Formula & Space group & Theory & Result & lab value \\
\hline
monoclinic IrLuO$_6$Sr$_2$ & P2$_1$/c & DFT (r2SCAN) & S$_{vib}$(50 K) 20 J/(mol K); S$_{vib}$(100 K) 70 J/(mol K); S$_{vib}$(200 K) 167 J/(mol K); S$_{vib}$(298 K) 243 J/(mol K); S$_{vib}$(600 K) 399 J/(mol K); S$_{vib}$(1000 K) 522 J/(mol K) & - \\
tetragonal Cu$_2$MgSnTe$_4$ & I$\bar{4}$2m & PET-OMAD-S (machine-learned potential) & lowest optical phonon frequency at Γ (imaginary shown as negative) 40.94 cm⁻¹; α$_V$/3 (300 K) 6.489 10⁻⁶/K; Grüneisen constant γ at 300 K 0.664; C$_p$(300 K) 192.64 J/(mol K); standard entropy at 298.15 K 339.68 J/(mol K) & - \\
Hf5Ru4In & P4/mmm & DFT (r2SCAN) & hull distance 45 meV per atom; E$_{coh}$ per atom 6.64 eV/atom; Fermi-level density of states 0.34 per eV per atom; γ$_{band}$ 7.9 mJ/(mol K²); density 13.07 g/cm3; formation energy E$_f$ calculated with spin–orbit coupling (SOC) -0.706 eV/atom & - \\
SrCa3Co & P21/m & DFT (r2SCAN) & hull distance 103 meV per atom; E$_{coh}$ per atom 2.45 eV/atom; Fermi-level density of states 0.71 per eV per atom; γ$_{band}$ 8.30 mJ/(mol K²); density 2.30 g/cm3 & - \\
tetragonal AgAuFePd & P4mm & DFT (r2SCAN) & hull distance 60 meV per atom; E$_{coh}$ per atom 3.81 eV/atom; Fermi-level density of states 0.54 per eV per atom; γ$_{band}$ 5.12 mJ/(mol K²); density 12.46 g/cm3; formation energy E$_f$ calculated with spin–orbit coupling (SOC) -0.054 eV/atom & - \\
tetragonal Ca$_3$Ga$_2$Pd$_5$ & P4/mbm & DFT (r2SCAN) & hull distance 92 meV per atom; E$_{coh}$ per atom 3.96 eV/atom; Fermi-level density of states 0.31 per eV per atom; γ$_{band}$ 7.2 mJ/(mol K²); density 6.83 g/cm3 & - \\
orthorhombic AlGa$_2$PSb$_2$ & Imm2 & DFT (r2SCAN) & lowest optical phonon frequency at Γ (imaginary shown as negative) 58.20 cm⁻¹; α$_V$/3 (300 K) 5.250 10⁻⁶/K; Grüneisen constant γ at 300 K 0.677; C$_p$(300 K) 137.64 J/(mol K); standard entropy at 298.15 K 194.52 J/(mol K) & - \\
hexagonal Co$_6$GeNi & P$\bar{6}$m2 & PBEsol+DMFT & γ 87.92 mJ/(mol K²) & - \\
monoclinic Au$_2$Sc$_2$Zn$_3$ & C2/m & DFT (r2SCAN) & hull distance 17 meV per atom; E$_{coh}$ per atom 3.33 eV/atom; Fermi-level density of states 0.50 per eV per atom; γ$_{band}$ 8.26 mJ/(mol K²); density 9.19 g/cm3; formation energy E$_f$ calculated with spin–orbit coupling (SOC) -0.595 eV/atom & - \\
orthorhombic CsIn$_7$S$_9$ & Pmmn & r²SCAN+rVV10 & S$_{vib}$(50 K) 100 J/(mol K); S$_{vib}$(100 K) 236 J/(mol K); S$_{vib}$(200 K) 454 J/(mol K); S$_{vib}$(298 K) 605 J/(mol K); S$_{vib}$(600 K) 889 J/(mol K); S$_{vib}$(1000 K) 1103 J/(mol K) & - \\
hexagonal AsHfPTi & P6$_3$mc & PBEsol+DMFT & γ 3.352 mJ/(mol K²) & - \\
monoclinic Bi$_2$Se$_7$Sn$_4$ & C2/m & r²SCAN+rVV10 & hull distance 58 meV per atom; E$_{coh}$ per atom 3.32 eV/atom; Fermi-level density of states 0.06 per eV per atom; γ$_{band}$ 1.8 mJ/(mol K²); density 6.49 g/cm3; formation energy E$_f$ calculated with spin–orbit coupling (SOC) -0.370 eV/atom & Bi2Se7Sn4 (cubic, Fm-3m): density 6.581 g/cm³ (calculated from X-ray cell) \\
orthorhombic Au$_2$SnTe$_3$ & Imm2 & r²SCAN+rVV10 & hull distance 109 meV per atom; E$_{coh}$ per atom 3.14 eV/atom; Fermi-level density of states 0.18 per eV per atom; γ$_{band}$ 2.58 mJ/(mol K²); density 7.74 g/cm3; formation energy E$_f$ calculated with spin–orbit coupling (SOC) -0.031 eV/atom & - \\
orthorhombic GeLaZn$_3$ & Cmcm & DFT (r2SCAN) & hull distance 0.0 meV per atom; E$_{coh}$ per atom 2.98 eV/atom; Fermi-level density of states 0.30 per eV per atom; γ$_{band}$ 3.55 mJ/(mol K²); density 7.05 g/cm3 & - \\
HfTaC2 & P4/mmm & DFT-PBEsol & standard entropy at 298.15 K 79.20 J/(mol K) & - \\
Sr2CuSi2O7 & P-421m & DFT (r2SCAN) & isochoric heat capacity C$_V$ at T = 50 K 48 J/(mol K); isochoric heat capacity C$_V$ at T = 100 K 106 J/(mol K); isochoric heat capacity C$_V$ at T = 200 K 175 J/(mol K); isochoric heat capacity C$_V$ at T = 298 K 215 J/(mol K); isochoric heat capacity C$_V$ at T = 600 K 269 J/(mol K); isochoric heat capacity C$_V$ at T = 1000 K 287 J/(mol K) & - \\